Ca2HgWO6 in #14 by r2SCAN → net spin moment 0.00 μB/atom
CaGd2TlN in #123 by r2SCAN → net spin moment 0.00 μB/atom
CsMo2Cl7 in #11 by r2SCAN → net spin moment 0.60 μB/atom
NaAlH4 in I41/a by HSE06 → net spin moment 0.00 μB/atom
Ta2BSe2 in #164 by PBE → net spin moment 0.00 μB/atom
Sm2MoSiO8 in #119 by r2SCAN (remark: 4f moments left out) → net spin moment 0.00 μB/atom
LaVFeB6 in #44 by r2SCAN → net spin moment 0.20 μB/atom
ZrTi2B2C in Cmmm by r2SCAN → net spin moment 0.00 μB/atom
Cd5Au2I10Br2 in #5 by PBE → net spin moment 0.00 μB/atom
Rb2CrO4 in #164 by r²SCAN+U → net spin moment 0.00 μB/atom
V7As in #229 by PBEsol → net spin moment 0.00 μB/atom
bowieite (Rh2S3) by r2SCAN → net spin moment 0.00 μB/atom